Simulation summary

[r2SCAN+rVV10] KMgVO₄ [#9]: ΔEf = -2.7 eV/atom